C15 Cr$_2$Ti, -0.5% axial strain in the [111] direction; hybrid DFT (HSE06); calculated band-gap energy: 0.00 eV
F-43m Li2AgSb(110) on Pnma Sb2Se3(100); r2SCAN+rVV10 with HSE06 band edges; valence band discontinuity ΔE$_v$ (positive if higher in Li$_2$AgSb): 1.53 eV; conduction band discontinuity ΔE$_c$ (positive if higher in Li$_2$AgSb): 0.86 eV
Mg$_3$SrZn [P2$_1$/m]; DFT (r2SCAN); hyperbolic spectral bandwidth Δ(ħω): 0.00 eV; ⟨ε$_2$^inter⟩ (800–2500 nm): 53
In2Te2S [C2/m]; r2SCAN with spin–orbit coupling; Seebeck coefficient at zero doping and 900 K with 1/τ(E) ∝ DOS(E): -568 μV/K